{"formula": "Cs2Li3AgCl4I2", "sg": "P1", "xc": "DFT-PBEsol", "unit cell volume (12 atoms) [Å³]": 371.4}